Calculated properties

We ran r²SCAN on a (001) slab of EuCr2As2 (europium chromium arsenide) in I4/mmm (half a plane of Eu termination above As) and found that its μ_loc (topmost Eu atoms) is 6.81 μB and its μ_loc (topmost Cr atoms) is 3.13 μB. We ran r²SCAN on a (001) slab of florenskyite (TiFeP) (Fe termination above P) and found that its μ_loc (topmost Fe atoms) is 2.77 μB. We ran r²SCAN on a (101) slab of Ba3GaO5 (barium gallium oxide) in I4/mcm (half a plane of O termination above Ba) and found that its μ_loc (topmost O atoms) is 0.84 μB.